DFT results

DFT (r2SCAN) run on calcium hafnium sulfide (space group Pnma) finished: unit cell volume = 437.4 Å³, number of formula units Z = 4, volume per atom = 21.87 Å³
vdW-DF2 run on InCo4NiSe8 (space group F-43m) finished: unit cell volume = 1184 Å³, number of formula units Z = 4